Calculated properties

Task: estimate the PET-OMat-S (machine-learned potential) result for Cr3Si-type Nb3Sb.
Answer: cell volume (8 atoms) 150.5 Å³

Q: What does r2SCAN meta-GGA give for La5CoSn2 (space group Pbam, #55)?
A: The cell volume is 508.0 Å³, the number of atoms in the cell is 16 and the volume per atom is 31.75 Å³.